Within linear response in PBEsol, PbK8 (space group No. 148) is found to have an electron-phonon coupling λ of 0.23.
Within linear response in PBEsol, Mg2HfTl (space group P4/mmm) is found to have an electron-phonon coupling λ of 0.22.
K2Pb7 (space group P-3m1) was studied in linear response in PBEsol, where its electron-phonon coupling λ equals 1.34.
Be2Pt3Sr (space group No. 191) was studied in linear response in PBEsol, where its electron-phonon coupling λ equals 0.28.
Within linear response in PBEsol, fluorite-type Ga2Pt (space group No. 225) is found to have an electron-phonon coupling λ of 0.66.
A15 PbNb3 was studied in linear response in PBEsol, where its electron-phonon coupling λ equals 2.52.
Zn3RuSc2 (space group No. 166) was studied in linear response in PBEsol, where its electron-phonon coupling λ equals 0.41.
Rh2CaGe2 (space group No. 139) was studied in linear response in PBEsol, where its electron-phonon coupling λ equals 0.21.
PdTh2C2 (space group No. 139) was studied in linear response in r2SCAN, where its electron-phonon coupling λ equals 0.27.
Mg3Sc (space group No. 225) was studied in linear response in PBEsol, where its electron-phonon coupling λ equals 0.22.
Within linear response in PBEsol, Rh3TiH (space group No. 221) is found to have an electron-phonon coupling λ of 0.25.
RuYAsO (space group No. 129) was studied in linear response in PBEsol, where its electron-phonon coupling λ equals 0.20.